First-principles data

With r²SCAN, we obtain for V6NiGa (space group Pm-3) an energy above hull of 35 meV/atom, a cohesive energy of 4.63 eV/atom, a states at Fermi level of 1.05 per eV per atom, an unenhanced Sommerfeld coefficient of 19.84 mJ/(mol K²) and a density of 6.96 g/cm³.
Calculations on silver copper aluminum selenide (Ag2CuAlSe4) (space group I-4) (uniaxial strain ε = +2.4% along [001]) with PBEsol+DMFT yield an electronic heat capacity coefficient γ of 18.040 mJ/(mol K²).
Calculations on VTiS2Se2 (space group P-3m1) (lattice parameters set to HfVS2Se2 values) with PBEsol+DMFT yield an electronic heat capacity coefficient γ of 23.562 mJ/(mol K²).
With r²SCAN+rVV10, we obtain for the Mg-Rh-Bi compound Mg2RhBi2 (space group I41/amd) an energy above hull of 136 meV/atom, a cohesive energy of 3.10 eV/atom, a states at Fermi level of 0.39 per eV per atom, an unenhanced Sommerfeld coefficient of 4.55 mJ/(mol K²), a density of 7.81 g/cm³ and a formation energy with spin-orbit coupling of -0.168 eV/atom.